{"formula": "Zr₃Pt₃Sb₄", "sg": "I4̄3d", "xc": "DFT-r2SCAN", "unit cell volume [Å³]": 844.0, "number of formula units Z": 4}
{"formula": "TlCuNpTe₃", "sg": "Cmcm", "xc": "r²SCAN+rVV10", "conventional cell volume [Å³]": 732.2, "number of atoms in the cell": 24, "volume per atom [Å³]": 30.51}
{"formula": "Sc₃InN₄", "sg": "C2/m", "xc": "PET-OMAD-S (machine-learned potential)", "unit-cell volume [Å³]": 183.8, "number of atoms in the cell": 16}
{"formula": "C₁₄H₁₉NO₅", "sg": "P1", "xc": "r²SCAN+rVV10", "unit cell volume [Å³]": 341.2, "number of formula units Z": 1}
{"formula": "B1 CdTe", "xc": "DFT (LDA)", "unit-cell volume [Å³]": 213.0, "number of formula units Z": 4}
{"formula": "FeCu₂", "sg": "Fm3̄m", "xc": "DFT-r2SCAN", "unit cell volume [Å³]": 171.8, "number of atoms in the cell": 12}
{"formula": "FeCo₃Ni₂", "sg": "P3m1", "xc": "PET-OMat-S (machine-learned potential)", "cell volume (12 atoms) [Å³]": 130.2}
{"formula": "Ge2Sn", "sg": "P3m1", "xc": "DFT-PBE", "volume of the unit cell (12 atoms) [Å³]": 335.0}